Ti2Cu4Zn in Immm by r2SCAN => width of the hyperbolic frequency range 0.00 eV, average interband ε₂ between 800 and 2500 nm 47
KC6O3NH2Cl2 in P-1, electrons as charge carriers by HSE06 + SOC (remark: The electrons are so heavy that they may hop rather than move in bands, which the calculation assumes) => thermopower S with 1e+18 carriers/cm³ at 300 K -691 μV K⁻¹, thermopower S with 1e+19 carriers/cm³ at 300 K -492 μV K⁻¹, thermopower S with 1e+20 carriers/cm³ at 300 K -296 μV K⁻¹, thermopower S with 1e+21 carriers/cm³ at 300 K -109 μV K⁻¹
Tl2AgF8 in C2/m by HSE06 => computed VBM–CBM gap 2.56 eV
Sr3GeO in Pnma by HSE06 + SOC => intrinsic electrical conductivity in the a direction divided by the relaxation time at 600 K 0.0033 ×10¹⁸ per Ω m s, intrinsic electrical conductivity in the a direction divided by the relaxation time at 900 K 0.068 ×10¹⁸ per Ω m s, undoped conductivity σ along lattice vector b divided by scattering time τ at 600 K 0.0045 ×10¹⁸ per Ω m s, undoped conductivity σ along lattice vector b divided by scattering time τ at 900 K 0.081 ×10¹⁸ per Ω m s, intrinsic electrical conductivity in the c direction divided by the relaxation time at 600 K 0.0033 ×10¹⁸ per Ω m s, intrinsic electrical conductivity in the c direction divided by the relaxation time at 900 K 0.068 ×10¹⁸ per Ω m s